| Compound | Symmetry | Method | Remark | Result |
|---|---|---|---|---|
| SrMgGa4 | P6/mmm, #191 | DFT-r2SCAN | - | net magnetic moment μ 0.00 μB per atom |
| hexagonal Ti5Si3(10-10) on a monoclinic MgWO4(110) substrate | - | r2SCAN+rVV10 with HSE06 band edges | this method failed a lab check: a barrier's change between two metals on one substrate | E_c − E_F at the interface 0.294 eV; E_F − E_v at the interface 4.52 eV |
| La3Ga5O12 | Ia-3d, #230 | HSE06+D3 | - | formation energy from the elements -2.69 eV per atom |
| La4VOSe6 | P63mc, #186 | DFT-r2SCAN | - | c_V(298 K) 0.260 J g⁻¹ K⁻¹ |
| MnSi2 | P6422, #181 | PET-OMat-S (machine-learned potential) | - | B_0 191 GPa |
| α-KAl(NH2)4 | - | DFT-r2SCAN | - | electron band mass 0.50 m_e |
| BaTl2Sb | P4mm, #99 | r2SCAN+rVV10 | - | resistivity–mean free path product along the worst axis 148 ×10⁻¹⁶ Ω m² |
| TiCr5Ga2 | P-4m2, #115 | MACE-MPA-0 (machine-learned potential) | - | formation energy from the elements -0.12 eV per atom |